We ran r²SCAN on Sc2AlB6 [No. 55] and found that its formation energy is -0.69 eV per atom. When C3H10N2TeZn [No. 57] is calculated with r2SCAN+rVV10, the distance to the next valence band is 0.00 eV. We ran r²SCAN on SrCaCuGeSi2 [No. 69] and found that its field gradient Vzz (Sr) is 0.88 ×10²¹ V/m², its field gradient's asymmetry (Sr) is 0.62, its quadrupole coupling size (Sr) is 6.50 MHz, its highest NQR line (Sr) is 1.05 MHz, its field gradient Vzz (Ca) is -0.15 ×10²¹ V/m² and its field gradient's asymmetry (Ca) is 0.99. We ran r2SCAN+rVV10 with HSE06 band edges on an antimony-site vacancy (V(Sb)) in InAl2Sb3 [No. 9] (lattice site 4a (0.13 0.09 0.39), growth environment most favourable for its incorporation) and found that its formation energy with Fermi level at valence band top (charge +3) is 2.69 eV, its formation energy with Fermi level at valence band top (charge +2) is 2.65 eV, its formation energy with Fermi level at valence band top (charge +1) is 2.12 eV, its formation energy with Fermi level at valence band top (charge 0) is 2.57 eV, its formation energy with Fermi level at valence band top (charge -1) is 3.01 eV and its formation energy with Fermi level at valence band top (charge -2) is 4.22 eV. We ran r²SCAN on Cs2Al2Sb2O7 [No. 164] and found that its quadrupole coupling size (Al) is 3.32 MHz, its highest NQR line (Al) is 0.996 MHz, its field gradient Vzz (Sb) is -32.7 ×10²¹ V/m², its field gradient's asymmetry (Sb) is 0.00, its quadrupole coupling size (Sb) is 430 MHz and its highest NQR line (Sb) is 129 MHz. When S vacancy in HfOS [P213] is calculated with DD-RSH-CAM (remark: further charges may be stable), the transition level above valence band (+2/+1) is 2.52 eV, the transition level below conduction band (+2/+1) is 1.85 eV, the transition level above valence band (+1/0) is 2.91 eV and the transition level below conduction band (+1/0) is 1.45 eV. When Hf2SiAsTe2 [No. 115] is calculated with r2SCAN+rVV10, the layer strain when freed is -0.2 %, the layer spacing in the crystal is 10.00 Å and the shortest contact between layers is 4.11 Å. We ran r2SCAN + spin-orbit coupling on NiAuS2 [No. 194] and found that its magnetic anisotropy constant is -0.50 MJ/m³ and its magnetic anisotropy energy is -0.22 meV per magnetic atom. When ZnGePAs [R3m] (at 4 GPa) is calculated with HSE06, the volume is 20.6 Å³ per atom. When Mg3Pd3Zn2 [No. 71] is calculated with r²SCAN, the elastic constant (C44) is 55.3 GPa, the elastic constant (C55) is 71.8 GPa and the elastic constant (C66) is 71.1 GPa. We ran r²SCAN on Nb2P4O15 [P21] and found that its electrons per atom (filled shells, Nb 4d) is 2.6, its band centre from the valence band top (filled shells, Nb 4d) is -3.06 eV, its electrons per atom (filled shells, P 3p) is 1.1, its band centre from the valence band top (filled shells, P 3p) is -5.59 eV, its electrons per atom (filled shells, O 2p) is 4.9 and its band centre from the valence band top (filled shells, O 2p) is -2.63 eV. When Zr3Rh2Zn [No. 123] is calculated with r²SCAN, the permittivity at 633 nm (ε1) is -7.1 and the permittivity at 633 nm (ε2) is 20.